DFT results

CMgZn (space group P4222, #93); DFT (r2SCAN); cell volume V (Z = 4) 146.5 Å³
S3SeTeZn5 (space group R3m, #160); DFT-PBE; cell volume V (hexagonal axes) 679.0 Å³; number of formula units Z 3; volume per atom 22.63 Å³
Ca3Rh8B6 (space group Fmmm); DFT-PBE; cell volume V 924.8 Å³; number of atoms in the cell 68
Mg4Pt5Zr (space group P4/mmm, #123); DFT (r2SCAN); cell volume V 160.1 Å³; number of formula units Z 1
Br3CdK (space group R-3, #148); DFT (r2SCAN); cell volume V (hexagonal axes) 1016 Å³; number of formula units Z 6; volume per atom 33.85 Å³
LaO3Sc (space group P21/m, #11); DFT-PBE; cell volume V (Z = 2) 162.4 Å³; volume per atom 16.24 Å³
Pb2S2SeZn (space group Cm, #8); PET-MAD-S 1.6 (machine-learned potential); cell volume V 325.9 Å³; number of formula units Z 2; volume per atom 27.16 Å³
AsBGa2N4 (space group Pm, #6); DFT-PBE; cell volume V 84.99 Å³; number of formula units Z 1
cubic double perovskite AlO6Sr2Ta; r²SCAN+rVV10; cell volume V 468.4 Å³; number of atoms in the cell 40
CN2Ti2Zr (space group I4/mmm, #139); SevenNet-0 (machine-learned potential); cell volume V (12 atoms) 131.3 Å³
AsP (space group Pnma, #62); vdW-DF3-opt2; cell volume V 175.4 Å³; number of atoms in the cell 8; volume per atom 21.92 Å³
Cs2CdGe3Se8 (space group P212121); PBE0; cell volume V (Z = 4) 1934 Å³